First-principles data

Mg2TiRh4Sn in P4/mmm, no. 123 was studied in DFT-r2SCAN, where its interband ε2 averaged over 800–2500 nm equals 25.

Within DFT-r2SCAN, BaGa2O4 in Ama2, no. 40 is found to have a percent change in lattice parameter a per 1% change in volume of 0.41, a percent change in lattice parameter b per 1% change in volume of 0.16 and a percent change in lattice parameter c per 1% change in volume of 0.44.

Within HSE06+SOC, mobile holes (h⁺) in BaZn3ScGaO7 in P6_3mc, no. 186 is found to have a Seebeck coefficient at 600 K and a carrier concentration of 1e+18 cm⁻³ of 808 μV/K, a Seebeck coefficient at 600 K and a carrier concentration of 1e+19 cm⁻³ of 610 μV/K, a Seebeck coefficient at 600 K and a carrier concentration of 1e+20 cm⁻³ of 412 μV/K and a Seebeck coefficient at 600 K and a carrier concentration of 1e+21 cm⁻³ of 214 μV/K.

Sn7STe6 in R-3m, no. 166 was studied in MGGAC, where its computed Eg^dir equals 0.221 eV.

a (100)-oriented Ta2VRu5 surface in Pbam, no. 55 (8.0 Å thin film) was studied in BEEF-vdW (remark: doubtful: it includes the strain energy of another functional's geometry), where its surface energy per unit area equals 3.0 J/m2.

Within DFT-PBEsol, CdGe2SiP4 in Fmm2 (remark: without LO-TO splitting) is found to have a maximum zone-center phonon frequency (no LO-TO splitting) of 478 cm^-1.

Fe2Co2Pt3 in Cmmm, no. 65 was studied in DFT-r2SCAN, where its EFG Vzz (Fe) equals 2.87 ×10²¹ V/m², its Fe-site field-gradient asymmetry parameter equals 0.07, its EFG Vzz (Co) equals 5.68 ×10²¹ V/m², its Co-site field-gradient asymmetry parameter equals 0.20, its magnitude of e²qQ/h at the Co site equals 57.6 MHz and its highest zero-field quadrupole resonance frequency of the Co nuclei equals 12.3 MHz.

BaMnAs in P4/nmm, no. 129 was studied in rVV10, where its a equals 3.979 Å, its unit-cell edge length c equals 10.25 Å, its ρ equals 5.466 g/cc and its average distance from each atom to its closest neighbor equals 2.728 Å.

Within DFT-r2SCAN, Sc3ZnAl2 in P4/mmm is found to have a volume of 19 Å^3/atom.

K2HgSiSe4 in I-42m, no. 121 was studied in DFT-HSE06, where its lowest zone-center optical phonon frequency (negative if imaginary) equals 38.00 cm^-1.

Within DFT-r2SCAN, RhPdAl2 in P4/mmm is found to have an elastic stiffness C11 of 290 GPa, an elastic stiffness C12 of 117 GPa, an elastic stiffness C13 of 171 GPa, an elastic stiffness C33 of 211 GPa, an elastic stiffness C44 of 107 GPa and an elastic stiffness C66 of 94.8 GPa.

Y vacancy in Y2O2Te in I4/mmm was studied in DFT-HSE06, where its (2-/3-) triple acceptor level above the valence band equals 0.52 eV and its (2-/3-) triple acceptor level below the conduction band equals 1.13 eV.

K3NaZn2F9 in P-3m1 was studied in DFT-HSE06, where its maximum absolute local magnetic moment on Zn (atomic-sphere integration) equals 0.15 Bohr magnetons and its maximum absolute local magnetic moment on F (atomic-sphere integration) equals 0.10 Bohr magnetons.

Within DFT-r2SCAN, Ca2Mg6Ge3 in P-62m, no. 189 is found to have an absorption cross section per particle volume (C_abs/V) for a small sphere immersed in water, 400 to 700 nm of 12 μm²/μm³ and an absorption cross section per particle volume (C_abs/V) for a small sphere immersed in water, 700 to 1350 nm of 4.5 μm²/μm³.

La(SH)3 in P63/m was studied in DFT-r2SCAN, where its root-mean-square displacement of lanthanum along the c axis at 298 K equals 0.095 Å, its root mean square atomic displacement (La, ⊥ c, 298 K) equals 0.110 Å, its root-mean-square displacement of hydrogen along the c axis at 298 K equals 0.271 Å, its root mean square atomic displacement (H, ⊥ c, 298 K) equals 0.210 Å, its root-mean-square displacement of sulfur along the c axis at 298 K equals 0.124 Å and its root mean square atomic displacement (S, ⊥ c, 298 K) equals 0.121 Å.

Rb2TbTmTe4 in P2/m, no. 10 was studied in r2SCAN+rVV10 (remark: 4f levels left out), where its E_hull equals 0.0 meV/atom and its ρ equals 5.77 g/cc.

body-centered tetragonal In (001)/enargite-type Cu3PSe4 (110) was studied in r2SCAN+rVV10 (remark: this method failed a lab check: work of separation), where its ideal work of separation equals 0.523 J/m2.

TiCo8 in I4/mmm, no. 139 was studied in DFT-r2SCAN, where its net magnetic moment μ equals 1.4 Bohr magnetons per atom.

Ca2SnS3 in P-3m1, no. 164 was studied in optB88-vdW, where its volume equals 24 Å^3/atom.

Within DFT-r2SCAN, a (10-2)-oriented MnFe6Al3 surface in P2_1/m, no. 11 is found to have an electron work function of 4.2 eV.

Within DFT-r2SCAN, AgAu2 in Immm is found to have an imaginary dielectric function ε2 (interband only) at 0.5 eV of 30, an imaginary dielectric function ε2 (interband only) at 0.75 eV of 22, an imaginary dielectric function ε2 (interband only) at 1 eV of 17, an imaginary dielectric function ε2 (interband only) at 1.25 eV of 6.5, an imaginary dielectric function ε2 (interband only) at 1.5 eV of 3.5 and an imaginary dielectric function ε2 (interband only) at 2 eV of 1.4.

Within r2SCAN+rVV10, BaCuCmSe3 in Cmcm, no. 63 is found to have a closest Cu–Se contact distance of 2.45 Å, a Cm–Se nearest-neighbor distance of 2.86 Å and a closest Ba–Se contact distance of 3.24 Å.

Na2Zn3(SeO3)4·2H2O in C2/c, no. 15 was studied in r2SCAN+rVV10 shifted to the HSE06 gap, where its refractive index n at 4° from [100] (λ = 589 nm) equals 1.73, its refractive index approximately perpendicular to (001) at a wavelength of 589 nm equals 1.77 and its index of refraction along b at a wavelength of 589 nm equals 1.82.

CaIn4SnSe8 in R3m, no. 160 was studied in r2SCAN+rVV10, where its plasma frequency ωp equals 1.80 eV, its rms electron group velocity at EF equals 3.38 ×10⁵ m/s, its bulk resistivity × electron mean free path equals 65.3 ×10⁻¹⁶ Ω m², its lowest plasma frequency ωp equals 1.67 eV, its largest intraband plasma frequency equals 2.04 eV and its resistivity scaling figure of merit ρλ for the best axis equals 53.1 ×10⁻¹⁶ Ω m².